DFT results

With SevenNet-0 (machine-learned potential), we obtain for ZrMoN2 (P4/nmm) a lowest optical-branch frequency at the BZ center (negative for an imaginary mode) of 51.78 cm^-1.
Calculations on HgMgS2 (P-4m2) with PBEsol yield a lowest optical-branch frequency at the BZ center (negative for an imaginary mode) of 52.91 cm^-1.
Calculations on W2Mo (I4/mmm) (with the lattice vectors of NbW2) with PET-OMAD-S (machine-learned potential) yield a lowest optical-branch frequency at the BZ center (negative for an imaginary mode) of 130.6 cm^-1.